Calculated properties

Ge4SF6 in R3 was studied in r2SCAN+D3(BJ), where its unit cell volume (hexagonal axes, 33 atoms) equals 587.3 Å³ and its volume per atom equals 17.80 Å³.
Within r2SCAN+rVV10, C<sub>8</sub>H<sub>10</sub>N<sub>2</sub> in P2<sub>1</sub>/c is found to have a unit cell volume of 340.0 Å³ and a number of atoms in the cell of 40.
Within GGA-PBE, BaTaO<sub>3</sub> in Pm-3m is found to have a volume of the unit cell (Z = 1) of 69.91 Å³.
Within r2SCAN+rVV10, ordered W<sub>0.75</sub>Mo<sub>0.25</sub>O<sub>3</sub> in P4 is found to have a volume of the unit cell of 212.6 Å³, a number of atoms in the cell of 16 and a volume per atom of 13.29 Å³.
Within r²SCAN, SrYCuS<sub>3</sub> in P2<sub>1</sub>/m is found to have a unit cell volume (12 atoms) of 272.2 Å³ and a volume per atom of 22.69 Å³.
Y<sub>2</sub>Se<sub>2</sub>Te in P-3m1 was studied in DFT-LDA, where its conventional cell volume (Z = 1) equals 135.9 Å³.
ZnSnGePAs in P1 was studied in r2SCAN+rVV10, where its unit cell volume equals 108.3 Å³, its number of atoms in the cell equals 5 and its volume per atom equals 21.65 Å³.
Within GGA-PBE, Nd<sub>3</sub>Re<sub>2</sub>B<sub>10</sub> in P2/m is found to have a unit cell volume (15 atoms) of 173.6 Å³ and a volume per atom of 11.57 Å³.
Within GGA-PBEsol, Pb<sub>4</sub>MgSe<sub>3</sub>Te<sub>2</sub> in R-3m is found to have a unit cell volume (hexagonal axes, Z = 3) of 860.9 Å³ and a volume per atom of 28.70 Å³.
Cd<sub>7</sub>S<sub>4</sub>Se<sub>3</sub> in R3m was studied in PBEsol+D3(BJ), where its unit cell volume (hexagonal axes, Z = 3) equals 1056 Å³ and its volume per atom equals 25.14 Å³.
NaCuIn<sub>2</sub>Se<sub>4</sub> in Fmm2 was studied in SevenNet-0+D3(BJ) (machine-learned potential), where its unit cell volume equals 866.0 Å³, its number of atoms in the cell equals 32 and its volume per atom equals 27.06 Å³.
ordered Cd<sub>0.2</sub>Hg<sub>0.8</sub>Te in R3m was studied in HSE, where its unit cell volume (hexagonal axes) equals 1059 Å³ and its number of atoms in the cell equals 30.
ordered Ba<sub>0.25</sub>Sr<sub>0.75</sub>S in Pm-3m was studied in PBE+D3 (remark: doubtful), where its volume of the unit cell equals 227.5 Å³ and its number of atoms in the cell equals 8.
Y<sub>3</sub>AlB in Pm-3m was studied in r²SCAN, where its volume of the conventional unit cell (Z = 1) equals 126.2 Å³.
Nb<sub>3</sub>Mn<sub>8</sub>Al in P3m1 was studied in GGA-PBE, where its volume of the conventional unit cell equals 155.2 Å³ and its number of formula units Z equals 1.
ordered Ge<sub>2.5</sub>Si<sub>0.5</sub>N<sub>4</sub> in Pm was studied in GGA-PBE, where its unit cell volume equals 174.7 Å³ and its number of atoms in the cell equals 14.
AgHg<sub>2</sub>BSe<sub>2</sub>S<sub>2</sub> in Pmn2<sub>1</sub> was studied in r²SCAN, where its cell volume (16 atoms) equals 359.1 Å³.
Within r²SCAN, Co<sub>8</sub>RhGe<sub>8</sub>Te<sub>7</sub> in P1 is found to have a cell volume (Z = 1) of 419.0 Å³.
Within PET-OMat-S (machine-learned potential), Ti<sub>2</sub>Si in I4/mcm is found to have a unit cell volume of 187.4 Å³ and a number of formula units Z of 4.
Within r2SCANh, CuNbO<sub>3</sub> in C2/m is found to have a cell volume V of 547.5 Å³ and a number of atoms in the cell of 40.
PbZnS<sub>2</sub> in Cm was studied in PET-OMAD-S (machine-learned potential), where its unit-cell volume equals 192.3 Å³, its number of atoms in the cell equals 8 and its volume per atom equals 24.04 Å³.
Within GGA-PBEsol, CoCuAl3 in P3m1 is found to have a volume of the conventional unit cell of 69.10 Å³ and a number of atoms in the cell of 5.
HfZr<sub>4</sub>S<sub>3</sub>Se<sub>7</sub> in P3m1 was studied in rVV10, where its volume of the unit cell equals 376.2 Å³, its number of formula units Z equals 1 and its volume per atom equals 25.08 Å³.
Within r2SCAN+rVV10+SOC, Cu<sub>2</sub>CdSiSeTe<sub>3</sub> in Cm is found to have a cell volume of 418.1 Å³ and a number of formula units Z of 2.